DFT results

| crystal | case | theory | remark | μ<sub>spin</sub>(q = +1) [Bohr magnetons] |
|---|---|---|---|---|
| monoclinic zirconium dioxide | Cl–vacancy defect pair (Cl<sub>O</sub>–v<sub>Zr</sub>) | HSE06 | Cl_O–v_Zr(+1) can rearrange into a lower defect; the host may rearrange around Cl_O–v_Zr(+1); Cl_O–v_Zr can rearrange into a lower defect | 0 |